| Formula | Symmetry | Theory | Result |
|---|---|---|---|
| Ca$_{4}$MgSe$_{5}$ | R$\bar{3}$m, no. 166 | MACE-MPA-0 (machine-learned potential) | unit-cell volume (hexagonal axes) 762.9 Å³; number of formula units Z 3; volume per atom 25.43 Å³ |
| ordered Pd$_{2}$Ge$_{0.5}$Si$_{0.5}$ | P$\bar{6}$m2, no. 187 | PET-OMat-S (machine-learned potential) | unit-cell volume (6 atoms) 89.25 Å³ |
| Y$_{5}$Pt$_{4}$ | C2/m, no. 12 | r2SCAN | cell volume (Z = 2) 433.8 Å³ |
| DyFe2Ge2 | I4/mmm | r2SCAN | conventional cell volume 166.1 Å³; number of formula units Z 2 |